Gd2Au2In (space group P4/mbm) by r²SCAN -> density 11.39 g cm⁻³, energy relative to competing phases -11 meV/atom, atomization energy per atom 4.31 eV/atom, density of states at the Fermi level 0.51 per eV per atom
LiCaPd2Sb2 (space group P-3m1) by GGA-PBEsol -> intrinsic coherence length ξ_0 157 nm, λ⟨ω²⟩ 98 meV², relative spread of the superconducting gap Δ_k across the Fermi surface 68 %, intrinsic London penetration depth 52 nm, ω_ln 6.7 meV
ZnTe (zinc telluride), (110) biaxial strain, ε = -1% by MACE-MPA-0 (machine-learned potential) -> strain-induced change in total energy 1.612 meV/atom, average in-plane normal stress (+ tensile, − compressive) -0.870 GPa
LiOH (lithium hydroxide) (space group P4/nmm), 2D slab, 1-layer by rev-vdW-DF2 -> cleavage energy 0.24 J m-2
FeAs2 (iron diarsenide) (space group Pnnm), uniaxial strain ∥ [100]: -3% by GGA-PBEsol (remark: doubtful: the gap is so narrow that the bands may be inverted) -> direction-averaged hole mass m_h (harmonic mean) 1.710 m₀
CuAu-type NbIr by r²SCAN -> density of states within about 0.2 eV of the Fermi energy 0.755 states/eV per atom, Fermi-surface average of v_F 6.568 10⁵ m/s, Drude plasma energy ħω_p averaged over directions 7.874 eV, free-carrier plasma energy in the ab plane 7.913 eV, Drude plasma energy ħω_p along the c axis 7.794 eV, ρ × λ (directional average) 5.964 10⁻¹⁶ Ω m²
O3-NaScO2, (0001) biaxial strain, ε = +2% by PW91 -> strain-induced change in total energy 8.592 meV/atom, average in-plane normal stress (+ tensile, − compressive) 5.812 GPa
L12 YIn3 by PET-OMAD-S (machine-learned potential) (remark: without LO-TO splitting) -> top zone-centre optical mode 163 cm^-1
HgCdSe2 (space group P63mc), same cell size and shape as HgZnSe2 by GGA-PBEsol -> mean distance to the closest neighbouring atom 2.547 Å, mean bond length between the Cd site and its 4 nearest neighbours 2.543 Å
K2AuP (space group Cmcm) by PET-OMAD-S (machine-learned potential) -> minimum optical phonon frequency ω_min at the Γ point (imaginary modes negative) 44.01 cm^-1
α-germanium telluride, uniaxial strain ∥ [1-100]: -3% by r²SCAN -> lattice parameter a 4.102 Å, unit-cell parameter c 11.20 Å, density 5.998 g cm⁻³, mean distance to the closest neighbouring atom 2.771 Å, minimum distance from Ge to its nearest neighbors 2.771 Å, longest Ge–neighbour distance in the first coordination sphere 3.321 Å; vs measured: unstrained GeTe (R3m): density 6.2 g/cm³; unstrained GeTe (rhombohedrally distorted NaCl type, R3m): a = 4.19, c = 10.6 Å
Mn2GeO4 (space group Pbam) by r2SCAN+U+rVV10 -> calculated energy gap 1.47 eV